DFT results

We ran r2SCAN on Ru2Ca2BP2 in No. 12 and found that its permittivity at 633 nm (ε1) is 6.6 and its permittivity at 633 nm (ε2) is 11.

We ran r2SCAN+rVV10 on Mo3InSe3 in No. 176 and found that its permittivity at 633 nm (ε1) is 26 and its permittivity at 633 nm (ε2) is 9.3.

When Al4Y3Si6 in No. 164 is calculated with r2SCAN, the permittivity at 633 nm (ε1) is 6.7 and the permittivity at 633 nm (ε2) is 20.

When Ga8Zn3 in No. 221 is calculated with r2SCAN, the permittivity at 633 nm (ε1) is -36 and the permittivity at 633 nm (ε2) is 25.

When AlZn2AuBa in No. 44 is calculated with r2SCAN, the permittivity at 633 nm (ε1) is -8.8 and the permittivity at 633 nm (ε2) is 19.

When AlAgPdMg in No. 216 is calculated with r2SCAN, the permittivity at 633 nm (ε1) is -8.3 and the permittivity at 633 nm (ε2) is 2.1.

When IrMn2Sr3O9 in No. 164 is calculated with r2SCAN+U, the permittivity at 633 nm (ε1) is 2.3 and the permittivity at 633 nm (ε2) is 8.6.

We ran r2SCAN on ScPd6As in P4/mmm and found that its permittivity at 633 nm (ε1) is 6.2 and its permittivity at 633 nm (ε2) is 30.

When ScAg3Au12 in P4/mmm is calculated with r2SCAN, the permittivity at 633 nm (ε1) is -14 and the permittivity at 633 nm (ε2) is 5.3.

When GaZn2Rh3 in No. 65 is calculated with r2SCAN, the permittivity at 633 nm (ε1) is 0.76 and the permittivity at 633 nm (ε2) is 14.

When GaSr2SbP in No. 11 is calculated with r2SCAN+rVV10, the permittivity at 633 nm (ε1) is 6.3 and the permittivity at 633 nm (ε2) is 7.4.

When niobium diantimonide in No. 140 is calculated with r2SCAN, the permittivity at 633 nm (ε1) is 14 and the permittivity at 633 nm (ε2) is 22.